First-principles data

PdFe3B2 (No. 42)
functional: PBEsol+DMFT
electronic heat capacity coefficient γ: 131.34 mJ/(mol K²)

(100)-oriented Ti2ZrScP2 surface (No. 107), thickness t = 3.7 Å
functional: PBEsol+DMFT
electronic heat capacity coefficient γ: 30.198 mJ/(mol K²)

Pt3Nb (No. 139)
functional: PBEsol+DMFT
electronic heat capacity coefficient γ: 5.348 mJ/(mol K²)

Heusler Co2VSi
functional: PBEsol+DMFT
electronic heat capacity coefficient γ: 37.800 mJ/(mol K²)